Simulation summary

Within r²SCAN+rVV10, Mo substituting for Mn in Y2MnPt3Si4 [P-4m2] (1 in 4) (remark: doubtful: it includes the strain energy of another functional's geometry) is found to have a substitution energy of -2.39 eV.
Within PBEsol, a substitutional Mn impurity at the Ru site in B20 RuGe [#198] (1 out of 16) (remark: doubtful) is found to have a substitution energy of 0.43 eV.
Within HSE06, a substitutional Au impurity at the Ru site in WRuNi₂ intermetallic [#119] (1 out of 8) (remark: doubtful: it includes the strain energy of another functional's geometry) is found to have a substitution energy of 0.71 eV.
A substitutional Ga impurity at the Te site in SnTeS₄ [#31] (1 out of 4) was studied in SCAN+rVV10 (remark: doubtful: the cell isn't fully relaxed), where its substitution energy equals -1.05 eV.
Within HSE06, Li substituting for Mg (site 1 of 2) in MgBiO3 [R3] (1 in 8) (remark: doubtful: it includes the strain energy of another functional's geometry) is found to have a substitution energy of 3.16 eV.
Ag substituting for Pt (next to 12 Pt) in MgPt7 [Fm-3m] (1 in 28) was studied in r²SCAN+SOC (remark: doubtful: it includes the strain energy of another functional's geometry), where its substitution energy equals 0.55 eV.
Within HSE06, Ga substituting for Al (site 3 of 3) in Sc6InAl5 [C2/m] (1 in 10) (remark: doubtful: it includes the strain energy of another functional's geometry) is found to have a substitution energy of -0.21 eV.
Within HSE06, Sn substituting for Al (5-fold site) in BaAuAl6 [P4/mmm] (1 in 24) is found to have a substitution energy of -0.14 eV.